First-principles data

When chalcopyrite MgSiAs2 (I-42d, tetragonal) is calculated with DFT (r2SCAN), the density is 3.59 g/cm3, the decomposition energy (negative if stable) is -21 meV/atom and the cohesion energy is 3.45 eV per atom.